Ti-Mn-Pd-In compound Ti8MnPd3In4 [P4/mmm, #123] / r²SCAN / magnetic moment: 0.00 μB per atom
LaSi (lanthanum silicide) [Cmcm, #63] / r²SCAN (remark: the magnetic order is undecided) / magnetic moment: 0.07 μB per atom